First-principles data

According to DFT (r2SCAN), a Pd substitutional on Co (site 3 of 3) in tetragonal AgNi3Co4 (P-4m2) (1 in every 16 substituted) has a DOS near E_F (about ±0.4 eV) of 0.911 states/eV per atom, a DOS spin polarization near E_F of -69.81 %, a total magnetization of the cell of 35.87 μ_B and a highest spin moment of any atom of 2.005 μ_B.